First-principles data

PBEsol+DMFT gives Zr2V2PtSe10 in P3m1 a Sommerfeld coefficient of 77.61 mJ/(mol K²). PBEsol+DMFT predicts that Zr3Co2Cu3 in P-62m (under uniaxial strain of -1.5% in the [0001] direction) has a Sommerfeld coefficient of 20.560 mJ/(mol K²). PBEsol+DMFT gives ordered Mo0.5W0.5Pt2 in C2/m a Sommerfeld coefficient of 4.593 mJ/(mol K²). DFT-r2SCAN predicts that ZrTaB3 in Cmcm has an energy above the convex hull of 29 meV/atom, an E_coh of 7.41 eV atom⁻¹, a D(E_F) of 0.14 per eV per atom, an unrenormalised electronic heat capacity coefficient of 1.70 mJ/(mol K²), a theoretical density of 9.51 g/cm3 and a spin-orbit-corrected formation energy per atom of -0.964 eV atom⁻¹. DFT-r2SCAN predicts that Ce8MnS17 in C2/m has an energy above the convex hull of 23 meV/atom, an E_coh of 5.25 eV atom⁻¹, a D(E_F) of 0.48 per eV per atom, an unrenormalised electronic heat capacity coefficient of 29.6 mJ/(mol K²) and a theoretical density of 4.83 g/cm3. r2SCAN, quasi-harmonic to first order, at constant pressure, with the electrons' part, if any gives ZnCo2O4 in R3m a heat capacity at constant pressure at 300 K (r2SCAN) of 130.9 J/(mol K). DFT-r2SCAN gives Ba3RhZn3 in C2/m an energy above the convex hull of 41 meV/atom, an E_coh of 2.54 eV atom⁻¹, a D(E_F) of 0.56 per eV per atom, an unrenormalised electronic heat capacity coefficient of 9.17 mJ/(mol K²) and a theoretical density of 5.56 g/cm3. PBEsol+DMFT predicts that Co4Ni5 in I4/mmm has a Sommerfeld coefficient of 212.85 mJ/(mol K²). DFT-r2SCAN gives Y3Mg2Au3In in Amm2 an energy above the convex hull of 0.0 meV/atom, an E_coh of 3.96 eV atom⁻¹, a D(E_F) of 0.64 per eV per atom, an unrenormalised electronic heat capacity coefficient of 13.59 mJ/(mol K²), a theoretical density of 8.31 g/cm3 and a spin-orbit-corrected formation energy per atom of -0.828 eV atom⁻¹. r2SCAN+rVV10 gives amorphous Ge10Sb8Te82 (remark: a learned potential made the glass) a S_vib(300 K) of 6.09 k_B per atom and a zero-point energy of 17.3 meV/atom. DFT-r2SCAN predicts that Hf3NiRh2InAl2 in Amm2 has an energy above the convex hull of 11 meV/atom, an E_coh of 5.68 eV atom⁻¹, a D(E_F) of 0.47 per eV per atom, an unrenormalised electronic heat capacity coefficient of 9.99 mJ/(mol K²), a theoretical density of 10.57 g/cm3 and a spin-orbit-corrected formation energy per atom of -0.773 eV atom⁻¹. r2SCAN, harmonic gives Ti3B4 in Immm a harmonic vibrational entropy at 298 K from r2SCAN of 80.5 J/(mol K), an ω_max(Γ) (r2SCAN, no LO-TO splitting) of 837 cm⁻¹, a max. imag. phonon freq. (r2SCAN, listed as negative, 0 if none) of 0 cm⁻¹, a min ω_opt(Γ) (r2SCAN, < 0 if imaginary) of 270 cm⁻¹, an average phonon frequency ⟨ω⟩ calculated with r2SCAN of 481 cm⁻¹ and a zero-point energy (ZPE) calculated with r2SCAN of 89.5 meV/atom.